Within r²SCAN, orthorhombic ordered Al0.25In0.25Ga0.5Sb (space group No. 16) is found to have a unit cell volume (8 atoms) of 196.9 Å³.
SrTiGe (space group P4/nmm, #129) was studied in PBEsol, where its unit cell volume equals 159.3 Å³ and its number of atoms in the cell equals 6.
HgZn$_3$TeSe$_3$ (space group Pm, #6) was studied in Stillinger-Weber (force field), where its unit cell volume (8 atoms) equals 203.5 Å³ and its volume per atom equals 25.44 Å³.
Si2GeN4 (space group P21/m) was studied in PBEsol, where its unit cell volume equals 155.0 Å³ and its number of formula units Z equals 2.
Within MACE-MPA-0 (machine-learned potential), HfZrNbN3 (space group P-3m1) is found to have a unit cell volume (Z = 2) of 139.2 Å³.
Within r²SCAN, Sr$_2$YbH$_2$Cl$_2$F$_2$ (space group Cmce, #64) is found to have a unit cell volume of 633.6 Å³ and a number of atoms in the cell of 36.
Within PBE, antifluorite lithium telluride is found to have a unit cell volume of 276.7 Å³ and a number of formula units Z of 4.
Within r²SCAN, PbTi$_2$GeW$_2$O$_{12}$ (space group Pc, #7) is found to have a unit cell volume (36 atoms) of 436.7 Å³ and a volume per atom of 12.13 Å³.
K$_2$NpS$_3$ (space group C2/m, #12) was studied in r2SCAN+rVV10, where its unit cell volume equals 653.5 Å³ and its number of atoms in the cell equals 24.
Ag$_3$PS$_3$ (space group R3c, #161) was studied in PBE, where its unit cell volume (hexagonal axes, Z = 6) equals 933.4 Å³.
Within r2SCAN+rVV10, BeGe$_2$P$_2$ (space group P1, #1) is found to have a unit cell volume (Z = 2) of 183.5 Å³ and a volume per atom of 18.35 Å³.
Within SevenNet-0 (machine-learned potential), InBN$_2$ (space group P$\bar{4}$m2, #115) is found to have a unit cell volume of 41.30 Å³, a number of formula units Z of 1 and a volume per atom of 10.32 Å³.
α-Mg3Bi2 (space group P-3m1) was studied in PBE, where its unit cell volume equals 143.2 Å³ and its number of formula units Z equals 1.
CrB-type VB (space group Cmcm) was studied in SevenNet-0 (machine-learned potential), where its unit cell volume (Z = 4) equals 72.81 Å³.
β-silicon carbide was studied in EDIP (force field), where its unit cell volume (Z = 4) equals 83.02 Å³.
C10H18O4Sn2 (space group P-1) was studied in r2SCAN+rVV10, where its unit cell volume equals 678.6 Å³ and its number of formula units Z equals 2.